Calculations on YRh5In4 (P4/mmm) with r²SCAN yield a bare Drude plasma energy of 3.87 eV, a minimum unscreened plasma energy over polarizations of 3.18 eV, a first (lowest) plasmon energy of 12.34 eV, a percentage of solar radiation absorbed by an opaque slab of 46 %, a VLT (10 nm film) of 30 % and a bandwidth of hyperbolic dispersion of 0.00 eV.
With r²SCAN, we obtain for Mg2Pt3Al9 (Cmcm) a bare Drude plasma energy of 3.29 eV, a minimum unscreened plasma energy over polarizations of 2.60 eV, a first (lowest) plasmon energy of 16.58 eV, a percentage of solar radiation absorbed by an opaque slab of 40 %, a VLT (10 nm film) of 14 % and a bandwidth of hyperbolic dispersion of 0.00 eV.
With r²SCAN, we obtain for A15 Nb3Sb a bare Drude plasma energy of 2.43 eV, a first (lowest) plasmon energy of 20.69 eV, a percentage of solar radiation absorbed by an opaque slab of 40 %, a VLT (10 nm film) of 14 % and an average interband contribution to Im(ε) in the 800–2500 nm range of 50.
Calculations on NbNiB2 (Pnma) with r²SCAN yield a bare Drude plasma energy of 2.99 eV, a minimum unscreened plasma energy over polarizations of 1.99 eV, a first (lowest) plasmon energy of 22.99 eV, a percentage of solar radiation absorbed by an opaque slab of 44 %, a VLT (10 nm film) of 23 % and a bandwidth of hyperbolic dispersion of 0.00 eV.
With r²SCAN, we obtain for Y2NiSn3 (Cm) a bare Drude plasma energy of 2.81 eV, a minimum unscreened plasma energy over polarizations of 2.64 eV, a first (lowest) plasmon energy of 14.26 eV, a percentage of solar radiation absorbed by an opaque slab of 43 %, a VLT (10 nm film) of 23 % and a bandwidth of hyperbolic dispersion of 0.00 eV.
With r²SCAN, we obtain for Ca2Ir2Ge2B (C2/m) a bare Drude plasma energy of 3.20 eV, a minimum unscreened plasma energy over polarizations of 1.80 eV, a first (lowest) plasmon energy of 16.28 eV, a percentage of solar radiation absorbed by an opaque slab of 54 %, a VLT (10 nm film) of 37 % and a bandwidth of hyperbolic dispersion of 0.05 eV.
Calculations on Sc4MoAl3 (I4/mmm) with r²SCAN yield a bare Drude plasma energy of 2.72 eV, a first (lowest) plasmon energy of 14.59 eV, a percentage of solar radiation absorbed by an opaque slab of 46 %, a VLT (10 nm film) of 20 %, a bandwidth of hyperbolic dispersion of 0.00 eV and an average interband contribution to Im(ε) in the 800–2500 nm range of 31.
With r²SCAN, we obtain for Ni5IrGa6 (C2/m) a bare Drude plasma energy of 5.09 eV, a minimum unscreened plasma energy over polarizations of 4.64 eV, a first (lowest) plasmon energy of 18.58 eV, a −ε1/ε2 at 633 nm of 0.04, a percentage of solar radiation absorbed by an opaque slab of 40 % and a VLT (10 nm film) of 36 %.